Task: estimate the r²SCAN+U+rVV10 result for MnSb2H4F16 [P-1].
Answer: m$_{e}$* 0.86 m_e

Task: estimate the r²SCAN+U result for K2NiF4-type SrLaCoO$_{4}$ [#107] (at 300 K).
Answer: κ$_{L}$ 7.3 W/mK, isotopically pure lattice thermal conductivity 7.3 W/mK, polycrystalline lattice thermal conductivity (100 nm grain size) 4.8 W/mK, lattice component of thermal diffusivity 2.8 mm²/s, volumetric heat capacity at constant volume 2.66 MJ/(m³ K) and specific-heat-weighted anharmonic phonon linewidth in percent of frequency 2.3

Task: estimate the r²SCAN result for Ag2Au3 [I4/mmm].
Answer: mean Bader effective charge Q$_{B}$ of Ag 0.23 e and mean Bader effective charge Q$_{B}$ of Au -0.15 e

Q: What does GGA-PBEsol give for Ge3Se4O2 [P1] (+2.4% biaxial strain in the (010) plane, other dimensions held)?
A: The calculated band-gap energy is 1.22 eV.

Task: estimate the r²SCAN result for Sr2CoRhIn4 [Amm2].
Answer: incompressibility 48 GPa

Task: estimate the r²SCAN+rVV10 result for tetragonal YSi$_{2}$(001)/RbCl(100).
Answer: closest atomic contact across the interface 2.65 Å and interface dipole 1.35 eV

Q: What does r²SCAN+D3(BJ) give for the neutral $\mathrm{Zr_{Sn}}$ defect in Hf$_{2}$ZrSn$_{2}$Se$_{10}$ [#164] (45-atom cell, from the pure elements)?
A: The E$_{form}$ is -2.74 eV.

Q: What does r²SCAN give for BeZn4Se3Te2 [Imm2] (-1.5% uniaxial strain along [010])?
A: The calculated band-gap energy is 1.82 eV.